Task: estimate the DFT-PBEsol result for silver chromium disulfide (space group R3m).
Answer: unit cell volume (hexagonal axes, Z = 3) 209.1 Å³

Task: estimate the DFT-r2SCAN result for Sc6MgZnN2 (space group Fm-3m).
Answer: unit cell volume 705.6 Å³ and number of atoms in the cell 40

Q: What does rev-vdW-DF2 give for Hf4ZrTiS2Se10 (space group P1)?
A: The unit cell volume is 431.3 Å³, the number of atoms in the cell is 18 and the volume per atom is 23.96 Å³.

Q: What does SevenNet-0 (machine-learned potential) give for TaW2VP4 (space group C2)?
A: The unit cell volume (Z = 2) is 233.7 Å³.

Task: estimate the r2SCAN+rVV10 result for GaGeBr (space group Cmcm).
Answer: unit cell volume (12 atoms) 318.0 Å³

Q: What does DFT-PBE give for KMn2S2 (space group I4/mmm)?
A: The unit cell volume (Z = 2) is 199.0 Å³.

Task: estimate the MEAM (force field) result for Ni3Pd (space group Fm-3m).
Answer: unit cell volume (16 atoms) 193.0 Å³ and volume per atom 12.06 Å³

Task: estimate the DFT-PBE result for TaVO5 (space group I4mm).
Answer: unit cell volume 242.1 Å³ and number of atoms in the cell 14

Task: estimate the r2SCAN+rVV10 result for Ag3Sn5Bi2 (space group P3m1).
Answer: unit cell volume 2366 Å³ and number of atoms in the cell 80

Q: What does HISS give for Sc2InN (space group C2/m)?
A: The unit cell volume (8 atoms) is 135.5 Å³.

Q: What does DFT-PBE give for CsPtGa (space group P4/nmm)?
A: The unit cell volume is 227.5 Å³ and the number of atoms in the cell is 6.

Task: estimate the DFT-PBEsol result for Cu2Ga2Se3Te (space group C2).
Answer: unit cell volume 363.6 Å³ and number of formula units Z 2

Q: What does r2SCAN+rVV10 give for SrSnS2 (space group Pmc21)?
A: The unit cell volume (8 atoms) is 200.9 Å³.

Q: What does DFT-PBEsol give for InAl2GaSb3As (space group Pm)?
A: The unit cell volume (8 atoms) is 229.9 Å³ and the volume per atom is 28.74 Å³.

Q: What does optPBE-vdW give for MoZr2N (space group Immm)?
A: The unit cell volume (Z = 2) is 135.2 Å³.

Q: What does r2SCAN+U give for Sr12Co6Si11O39(CO3) (space group P1)?
A: The unit cell volume (72 atoms) is 997.9 Å³.